compound, method, remark, interfacial distance [Å]
Sb(0001)/TiO2(110) (brookite structure) interface, r²SCAN+rVV10, -, 2.50
Rh(111)/Bi2O3(−101) (bismite type) interface, r²SCAN+rVV10, -, 2.15
Pt(111)/MgTiO3(0001) (ilmenite type) interface, r²SCAN+rVV10, -, 2.30
Bi(0001)/Mo2N(100) (anti-anatase type) interface, r²SCAN+rVV10, -, 2.51
Ta(110)/NaTaO3(001) (orthorhombic perovskite type) interface, r²SCAN+rVV10, -, 1.22
Re(0001) on Sr2TiO4(001) (K2NiF4 structure), r²SCAN+rVV10, the interface didn't stay intact, 2.48
Au(111) on CaF2(111) (fluorite structure), r²SCAN+rVV10, -, 2.73
Co(0001)/ZrO2(001) (baddeleyite structure) interface, r²SCAN+rVV10, -, 1.45